- trigonal Cu₂ScInO₄ (copper scandium indium oxide) [No. 164], Cu-on-Sc antisite defect: r2SCAN with HSE06 band edges N_unpaired (q = 0) 2, N_unpaired (q = -1) 1
- monoclinic Sr₃Al₂Ge₄ (strontium aluminum germanide) [No. 12], (2 0 1̄) slab, terminated by Ge over Sr: r²SCAN electron work function 2.99 eV
- monoclinic Ba₂MgGa₂P₄ (barium magnesium gallium phosphide) [No. 12]: r²SCAN vibrational free energy F_vib at T = 50 K 32 meV/atom, vibrational free energy F_vib at T = 100 K 28 meV/atom, vibrational free energy F_vib at T = 200 K 9 meV/atom, vibrational free energy F_vib at T = 298 K -21 meV/atom, vibrational free energy F_vib at T = 600 K -156 meV/atom, vibrational free energy F_vib at T = 1000 K -394 meV/atom
- tetragonal intermetallic CoCuBe₂ (1 1 0) surface [No. 123]: r²SCAN surface energy 2.46 J m⁻²